Computed values

orthorhombic SrPtGa2 [Cmcm] by r²SCAN => quadrupole coupling size (Ga) 30.9 MHz, highest NQR line (Ga) 15.5 MHz
ScNiIrSi3 [I4/mmm] by r²SCAN => quadrupole coupling size (Ni) 14.1 MHz, highest NQR line (Ni) 7.06 MHz
monoclinic C10H14Cl6S2Sb2 [P2_1/c] by r2SCAN+rVV10 => quadrupole coupling size (S) 32.2 MHz, highest NQR line (S) 17.7 MHz
monoclinic NaCu2HgCl6 [C2/c] by r2SCAN+U+rVV10 => quadrupole coupling size (Cu) 51.4 MHz, highest NQR line (Cu) 28.9 MHz